## MnFe₇ (010) surface [Cmmm], 3.9 Å slab
GGA-PBEsol results
remark: doubtful
mean nearest-neighbour (NN) spacing: 2.355 Å
slab thickness between the outermost nuclei: 2.002 Å
closest atom–atom distance: 2.132 Å

## VWPt₆ [P-6m2]
r2SCAN meta-GGA results
remark: metallic, and in good metals electrons carry most of the heat
Wiedemann–Franz electronic thermal conductivity at 300 K: 37 W/m·K
B/G ratio: 2.68
P-wave velocity VP: 4.62 km s⁻¹
transverse wave speed cT: 2.31 km s⁻¹
vm: 2.59 km s⁻¹
TD: 312 K
κph,min: 0.84 W/m·K

## KCuPuBr5 [C2/c]
r2SCAN+U results
first-neighbor distance r(Cu–Br): 2.43 Å
first-neighbor distance r(Pu–Br): 2.88 Å
first-neighbor distance r(K–Br): 3.28 Å

## YbPtSi [Pnma]
r2SCAN meta-GGA results
plasma frequency ωp: 3.01 eV
√⟨v_F²⟩: 2.63 ×10⁵ m/s
electrical resistivity times electron MFP: 15.8 ×10⁻¹⁶ Ω m²
minimum unscreened plasma frequency: 2.14 eV
plasma frequency along the direction where it is highest: 3.77 eV
best-axis ρλ: 10.2 ×10⁻¹⁶ Ω m²

## monoclinic Ni₅Ge₃(001) on cubic AlP(110)
r2SCAN+rVV10 results
shortest nearest-neighbour distance across the interface: 2.14 Å
interfacial dipole: -0.121 eV

## CaPd₂GaGe [P4/nmm]
r2SCAN meta-GGA results
volume per atom: 18.7 Å3/atom

## SrPdBi₂ [P4/nmm]
r2SCAN+rVV10 results
Fermi-level density of states g(EF) in the presence of SOC: 0.53 per eV per atom

## Sc₂MgRh₄In [P4/mmm]
r2SCAN meta-GGA results
Tc (μ* = 0.10): 0.00 K
Tc (μ* = 0.16): 0.00 K

## Y₆SnTe₃S₂ [C2/m]
r2SCAN+rVV10 results
C46: 24.3 GPa

## YZr₂Ag [P4mm]
r2SCAN meta-GGA results
principal EFG component Vzz at the Y site: -4.72 ×10²¹ V/m²
ηQ(Y): 0.00
principal EFG component Vzz at the Ag site: -4.38 ×10²¹ V/m²
ηQ(Ag): 0.00

## Co₃CuSe₄S₄ [C2/m]
rVV10 results
wavenumber of the lowest-lying optical phonon at the Brillouin zone centre (negative if imaginary): 95.44 1/cm

## HgSb₂S₄ [C2/m], 121Sb Mössbauer spectrum
r2SCAN+rVV10 results
mean isomer shift δ with respect to InSb: -6.68 mm/s